First-principles data

TiBeP (P6_3/mmc) was studied in r2SCAN meta-GGA, where its magnetic moment per formula unit equals 0.00 μB. NaNiF4 (P2_1/c) was studied in r²SCAN+U, where its magnetic moment per formula unit equals 1.00 μB. monoclinic gadolinium sesquioxide was studied in r2SCAN meta-GGA, where its magnetic moment per formula unit equals 0.00 μB. Sr4Mn6O18I (I23) was studied in PBE+U (remark: another spin order may be lower), where its magnetic moment per formula unit equals 12.99 μB. Ti2RuO (Pmm2) was studied in r2SCAN meta-GGA (remark: the magnetic order is undecided), where its magnetic moment per formula unit equals 0.00 μB. SbFe3F12 (Im-3m) was studied in PBE+U (remark: another spin order may be lower), where its magnetic moment per formula unit equals 4.99 μB. RbFeO6Cl (P312) was studied in LDA+U (remark: another spin order may be lower), where its magnetic moment per formula unit equals 2.00 μB. Sr4MnRuO8 (P4/mmm) was studied in r²SCAN+U, where its magnetic moment per formula unit equals 0.00 μB.